InY₃Te₆ (Pnnm, No. 58) / DFT-r2SCAN / conventional cell volume (40 atoms): 1223 Å³ / volume per atom: 30.58 Å³
ordered Mg₀.₅Cd₀.₅S (R3m, No. 160) / SevenNet-0+D3(BJ) (machine-learned potential) / unit cell volume (hexagonal axes, 12 atoms): 284.3 Å³
AlNaTe₂ (Amm2, No. 38) / PBE+D3(BJ) / cell volume V (Z = 2): 221.1 Å³
Si₄C₂SnGe (I4̄, No. 82) / DFT (LDA) / unit cell volume: 245.3 Å³ / number of formula units Z: 2